Sn<sub>3</sub>Te<sub>2</sub>S (space group #15)
functional: r²SCAN+rVV10
formation enthalpy: -0.29 eV atom⁻¹

VNi<sub>2</sub>Sn (space group #225), using the NbNi<sub>2</sub>Sn cell parameters
functional: rMS-RPBEl
average DOS within approximately ±0.2 eV of the Fermi level: 1.039 states/eV per atom
mean carrier speed at the Fermi energy: 2.403 10⁵ m/s
spin polarisation in the vicinity of the Fermi level: 37.65 %
maximum site-projected spin moment: 1.873 μB

kesterite Ag<sub>2</sub>ZnSnTe<sub>4</sub>, Te monovacancy, at the chemical potential limit most favorable to the defect
functional: r²SCAN+rVV10 with HSE06 band edges
remark: further charges may be stable
formation energy (charge 0, Fermi level at VBM): 1.65 eV

BaSrAg<sub>2</sub>Te<sub>2</sub>F<sub>2</sub> (space group #99)
functional: DFT (r2SCAN)
static dielectric constant: 13.4

Mo2ZnC (space group P-6m2)
functional: DFT (r2SCAN)
phonon-limited basal-plane resistivity at 300 K: 29.93 μΩ·cm
c-axis resistivity due to electron-phonon scattering at 300 K: 81.78 μΩ·cm
total EPC strength λ: 0.446
electron mean free path λ (300 K): 5.021 nm

ZnRu(NH<sub>3</sub>)<sub>4</sub>(NO)(OH)Cl<sub>4</sub> (space group #36)
functional: r²SCAN+rVV10
average QTAIM atomic volume of Zn: 12.1 Å3
average QTAIM atomic volume of Ru: 11.7 Å3
average QTAIM atomic volume of O: 16.0 Å3
average QTAIM atomic volume of N: 13.3 Å3
average QTAIM atomic volume of H: 3.1 Å3
average QTAIM atomic volume of Cl: 31.9 Å3

K3AuO (space group Pm-3m), temperature: 900, bands: hse06, carriers: holes, doping: 19
functional: strained cells' stresses (r²SCAN)
longitudinal modulus M passed to AMSET: 39 GPa

BaCdOS (space group #186)
functional: DFT (r2SCAN)
valence-band hole effective mass within the ab plane: 4.1 mₑ
hole effective mass along the c axis: 2.8 mₑ

Ge<sub>2</sub>ON<sub>2</sub> (space group #36), Sb-on-Ge substitution, at the chemical potentials of the host's decomposition phases
functional: r²SCAN with HSE06 band edges
formation energy for E<sub>F</sub> in the middle of the band gap: 2.24 eV

TlNdSe<sub>2</sub> (space group #166)
functional: r²SCAN+rVV10 shifted to the HSE06 gap
real part of the refractive index at 589 nm with the electric field perpendicular to c: 3.02
refractive index for 589 nm light polarised parallel to the c-axis: 3.08

Y<sub>2</sub>HfO<sub>3</sub> (space group #139)
functional: rev-vdW-DF2
mean atomic volume: 13.1 Å³/atom

NiMnV4O12 (space group C2)
functional: r²SCAN+U
elastic stiffness constant C<sub>44</sub>: 26.8 GPa
elastic stiffness constant C<sub>55</sub>: 32.7 GPa
elastic stiffness constant C<sub>66</sub>: 45.0 GPa
elastic stiffness constant C<sub>15</sub>: -0.8 GPa
elastic stiffness constant C<sub>25</sub>: -5.9 GPa
elastic stiffness constant C<sub>35</sub>: -0.6 GPa

K2B10O14(OH)4·H2O (space group P-1)
functional: DFT (r2SCAN)
shortest H–O bond length: 0.97 Å
shortest B–O bond length: 1.34 Å
shortest K–O bond length: 2.62 Å

La<sub>5</sub>B<sub>4</sub>N<sub>9</sub> (space group #57)
functional: DFT (r2SCAN)
bulk modulus B: 133 GPa

Ir<sub>2</sub>Si<sub>2</sub>O<sub>7</sub> (space group #12)
functional: hybrid DFT (HSE06)
computed minimum direct band gap: 3.09 eV
computed E<sub>g</sub> (with SOC): 2.97 eV

AgCu<sub>2</sub>TaS<sub>4</sub> (space group #111), n-type carriers
functional: HSE06 with spin–orbit coupling
Seebeck coefficient α for a doping density of 1e+18/cm³ at 600 K: -659 μV K⁻¹
Seebeck coefficient α for a doping density of 1e+19/cm³ at 600 K: -461 μV K⁻¹
Seebeck coefficient α for a doping density of 1e+20/cm³ at 600 K: -274 μV K⁻¹
Seebeck coefficient α for a doping density of 1e+21/cm³ at 600 K: -123 μV K⁻¹

Sb<sub>2</sub>S<sub>6</sub>O<sub>21</sub> (space group #2), Mg-on-Sb substitution, crystallographic site 2i, (x, y, z) = (0.24, 0.08, 0.74)
functional: r²SCAN+rVV10 with HSE06 band edges
remark: further charges may be stable
acceptor ionization energy (−/0): 1.99 eV
transition level ε(−/0) measured down from the CBM: 3.99 eV

C8H12FN7O3 (space group P-1)
functional: r²SCAN+rVV10
density of states effective mass for electrons: 8.1 mₑ
effective density of states in the conduction band at 300 K: 5.7e+20 cm⁻³
E<sub>CB2</sub> − E<sub>CB1</sub>: 0.00 eV
hole effective mass m<sub>p</sub>*: 14 mₑ
hole DOS effective mass: 11 mₑ
N<sub>v</sub> at 300 K: 9e+20 cm⁻³

Sc<sub>2</sub>Te<sub>3</sub> (space group #11), at 600 kelvin
functional: r²SCAN+rVV10
phonon thermal conductivity in the a direction inside one 100 nm grain: 0.93 W/mK
intragrain lattice thermal conductivity along b for a grain size of 100 nm: 1.9 W/mK
lattice thermal conductivity κ<sub>L</sub> of an individual 100 nm crystallite along the c axis: 0.90 W/mK

Pb<sub>2</sub>MgSnCl<sub>8</sub> (space group #10)
functional: r²SCAN with spin–orbit coupling
spin splitting of the valence band: 0.00 meV
k-linear spin-splitting coefficient of the valence band: 0.00 eV Å
spin splitting of the conduction band: 0.00 meV
spin-splitting coefficient α<sub>CB</sub>: 0.00 eV Å

Sc4RhInGa2 (space group R-3m)
functional: DFT (r2SCAN)
density of states at the Fermi level: 0.45 per eV per atom

IrRh (space group #166)
functional: DFT (r2SCAN)
lattice parameter a: 2.705 Å
unit cell dimension c: 13.28 Å
ρ: 17.47 g cm⁻³
mean nearest-neighbour distance: 2.705 Å

Pt2AuZn6 (space group Immm)
functional: DFT (r2SCAN)
interband imaginary permittivity ε″ at 0.5 eV: 30
interband imaginary permittivity ε″ at 0.75 eV: 31
interband imaginary permittivity ε″ at 1 eV: 31
interband imaginary permittivity ε″ at 1.25 eV: 25
interband imaginary permittivity ε″ at 1.5 eV: 21
interband imaginary permittivity ε″ at 2 eV: 15

Ti<sub>2</sub>Cu<sub>3</sub>Si (space group #194)
functional: DFT (r2SCAN)
partial DOS of Ti 3d states at E<sub>F</sub> per eV and Ti atom: 0.77
partial DOS of Cu 3d states at E<sub>F</sub> per eV and Cu atom: 0.097
partial DOS of Si 3p states at E<sub>F</sub> per eV and Si atom: 0.16

Sc<sub>5</sub>NbN<sub>6</sub> (space group #12)
functional: hybrid DFT (HSE06)
computed energy gap: 0.00 eV

Si(001)/Pt<sub>2</sub>Si interface, with Cl segregation
functional: DFT (r2SCAN)
specific interfacial energy: 0.49 J/m^2

Hg<sub>3</sub>VSe<sub>2</sub>F<sub>6</sub> (space group #12)
functional: r²SCAN+U+rVV10
distance to the convex hull: 0.0 meV per atom
ρ: 7.42 g cm⁻³
formation enthalpy with spin-orbit coupling: -1.885 eV atom⁻¹

MgCdZn2S4 (space group P-42m), +2% biaxial strain in the (001) plane, other dimensions held
functional: DFT-LDA
remark: without LO-TO splitting
highest optical phonon frequency at Γ: 346 cm-1

LuAgMo<sub>2</sub>O<sub>8</sub> (space group #164), pressure: 15 GPa
functional: N12-SX
computed energy gap: 3.91 eV
observed: LuAgMo2O8 (scheelite-type, I41/a) at ambient pressure: band gap 3.08 eV

Ba2Cr2Ti4O13 (space group C2/m)
functional: r²SCAN+U
modulus of rigidity (G): 75 GPa
modulus of elasticity in tension: 192 GPa

LuRh3B2 (space group P6/mmm)
functional: DFT (r2SCAN)
Drude plasma energy ħΩ_p: 4.90 eV
square root of the mean-square Fermi velocity: 5.82 ×10⁵ m/s
product of resistivity and mean free path: 12.7 ×10⁻¹⁶ Ω m²
minimum plasma frequency: 2.85 eV
max. plasma freq.: 7.46 eV
best-axis ρλ: 5.83 ×10⁻¹⁶ Ω m²

BiAlTeCl<sub>4</sub> (space group #82)
functional: r²SCAN+rVV10
bulk modulus B: 17 GPa